Si3CO8 (P1, triclinic) by PBEsol => cell volume V 169.4 Å³, number of atoms in the cell 12, volume per atom 14.11 Å³
Bi8Se3 (R-3m, rhombohedral) by optB86b-vdW => cell volume V (hexagonal axes) 1065 Å³, number of atoms in the cell 33
Sr3Pd (Pnma, orthorhombic) by r2SCAN => cell volume V (Z = 4) 630.2 Å³
RuP (F-43m, cubic) by r2SCAN => cell volume V 139.0 Å³, number of formula units Z 4
AuCd2SnBi (P3m1, trigonal) by MACE-MPA-0 (machine-learned potential) => cell volume V 137.1 Å³, number of atoms in the cell 5
Pb2GaNbO6 (R3, rhombohedral) by r2SCAN => cell volume V (hexagonal axes) 380.1 Å³, number of formula units Z 3
Mg8NiAl15O32 (R-3m, rhombohedral) by r2SCAN => cell volume V (hexagonal axes) 1594 Å³, number of formula units Z 3
CoNi4 (C2/m, monoclinic) by PBEsol => cell volume V 103.7 Å³, number of formula units Z 2
BaZrO3 (I4/mcm, tetragonal) by PBEsol => cell volume V (20 atoms) 291.8 Å³
Re3Si (Fm-3m, cubic) by optB86b-vdW => cell volume V 227.7 Å³, number of formula units Z 4, volume per atom 14.23 Å³
Ru5Pt3 (P-6m2) by r2SCAN => cell volume V 113.7 Å³, number of atoms in the cell 8
CsLiWO4 (I-4, tetragonal) by r2SCAN => cell volume V 289.5 Å³, number of atoms in the cell 14, volume per atom 20.68 Å³
RbV2O4 (C2/m, monoclinic) by PBE => cell volume V 200.3 Å³, number of atoms in the cell 14
ordered LiTa0.5Nb0.5O3 (R-3, rhombohedral) by PBE => cell volume V (hexagonal axes) 325.4 Å³, number of atoms in the cell 30
CeAsH (P6_3/mmc, hexagonal) by r2SCAN+rVV10 => cell volume V 102.8 Å³, number of atoms in the cell 6, volume per atom 17.13 Å³
Au2In2Bi (Cmc2_1, orthorhombic) by PET-MAD-S 1.6 (machine-learned potential) => cell volume V 477.4 Å³, number of formula units Z 4